First-principles data

Within CHGNet 0.3.0 (machine-learned potential), corundum-type In2O3 (R-3c) is found to have a cell volume V (hexagonal axes) of 397.7 Å³ and a number of atoms in the cell of 30.
Within r2SCAN meta-GGA, Ag5Al (P4/mmm, no. 123) is found to have a cell volume V of 101.5 Å³, a number of formula units Z of 1 and a volume per atom of 16.91 Å³.
Within DFT (PBEsol), TaAlB4 (P6/mmm, no. 191) is found to have a cell volume V of 52.62 Å³, a number of formula units Z of 1 and a volume per atom of 8.770 Å³.
Within PET-OMAD-S (machine-learned potential), CsRbMg2Sb2 (P4mm, no. 99) is found to have a cell volume V of 205.4 Å³ and a number of formula units Z of 1.
AlGa5N6 (P3m1, no. 156) was studied in PET-MAD-S 1.6 (machine-learned potential), where its cell volume V (12 atoms) equals 134.6 Å³ and its volume per atom equals 11.22 Å³.
potassium graphite (KC8) was studied in PET-OMAD-S (machine-learned potential), where its cell volume V equals 895.0 Å³ and its number of formula units Z equals 8.
Within SevenNet-0+D3(BJ) (machine-learned potential), As2OSeS (C2/m, no. 12) is found to have a cell volume V of 399.5 Å³, a number of formula units Z of 4 and a volume per atom of 19.97 Å³.
Within DFT (PBEsol), RhCoNiAl3 (P3m1, no. 156) is found to have a cell volume V (6 atoms) of 72.90 Å³ and a volume per atom of 12.15 Å³.
InCu3O2 (R-3m, no. 166) was studied in SevenNet-l3i5 (machine-learned potential), where its cell volume V (hexagonal axes) equals 278.6 Å³ and its number of atoms in the cell equals 18.
Within r2SCAN meta-GGA, Pb2SnF8 (C2/m, no. 12) is found to have a cell volume V (Z = 2) of 366.7 Å³ and a volume per atom of 16.67 Å³.
Cu4Zn2TiGeS8 (Pm, no. 6) was studied in DFT (PBEsol), where its cell volume V (Z = 1) equals 294.5 Å³.
AgVP2Se6 (C2, no. 5) was studied in r²SCAN+rVV10, where its cell volume V equals 470.4 Å³ and its number of formula units Z equals 2.
K4CdP2 (R-3m, no. 166) was studied in PET-OMat-S (machine-learned potential), where its cell volume V (hexagonal axes, 21 atoms) equals 773.7 Å³.
Within r²SCANh, Zn7Fe2O10 (R3m) is found to have a cell volume V (hexagonal axes) of 651.5 Å³ and a number of atoms in the cell of 57.
Within r2SCAN meta-GGA, Nb2Co3Ga (P63/mmc) is found to have a cell volume V of 164.6 Å³, a number of formula units Z of 2 and a volume per atom of 13.72 Å³.
Within HSE06 hybrid DFT, La2TiVO6 (C2/m, no. 12) is found to have a cell volume V (20 atoms) of 245.0 Å³.